Simulation summary

[r²SCAN+D3(BJ)-ATM] BiInSb2S6 in R3m: volume = 24.4 Å^3/atom
[DFT (r2SCAN)] AgSiTeO6 in C2/c: average electron effective mass = 4.50 m_0
[PBE0] theta-Al2O3, (F(O) + Mg(Al)) complex: transition level ε(+1/0) measured from the VBM = 0.53 eV, transition level ε(0/-2) measured from the VBM = 6.82 eV
[the study of a defect (r²SCAN+rVV10, along one configuration coordinate)] Cu2CdGeTe3Se in Cm, point defect Ta(Cu): full width at half height of the defect luminescence band at 300 K = 0.14 eV
[DFT (r2SCAN)] Y5Sc4Pd4 in I4/m: free-carrier plasma frequency = 1.43 eV, vF,rms = 1.40 ×10⁵ m/s, bulk resistivity × electron mean free path = 36.9 ×10⁻¹⁶ Ω m², ħω_p,min = 0.90 eV, highest plasma frequency ωp in any direction = 2.12 eV, ρλ product along the best axis = 17.6 ×10⁻¹⁶ Ω m²
[DFT (LDA)] Pb3ZnS2Se2 in R3m: volume = 23.9 Å^3/atom
[r²SCAN+rVV10] V3Se2S4 in P3m1: mass per unit volume = 4.23 g cm⁻³
[DFT (r2SCAN)] LaPdPtZn2 in Imm2: E_form = -0.72 eV per atom
[r²SCAN+rVV10 with HSE06 band edges] GeS in P21/m, Cl on S's site, in the growth that favours it most (remark: The perfect crystal gains by a distortion that a defect or a carrier set off in another calculation, so it is probably unstable at 0 K, and these numbers are for the undistorted form): formation energy at the VBM for charge state +1 = 0.58 eV, formation energy at the VBM for charge state 0 = 1.04 eV, formation energy at the VBM for charge state -1 = 1.73 eV
[DFT (PBEsol)] SnSi7C8 in R3m: volume = 11.0 Å^3/atom
[r²SCAN+rVV10] Cu3Au(100) on WO3(001): smallest cross-interface atomic separation = 2.05 Å, interface dipole = -1.55 eV
[G₀W₀@r²SCAN] LiNbO3-type LiTaO3, start: r²SCAN: G0W0-corrected r2SCAN minimum direct band gap = 5.92 eV, difference between the direct and fundamental band gaps (G0W0 from r2SCAN) = 0.03 eV [lab value: smallest direct gap = 4.9 eV (298 K)]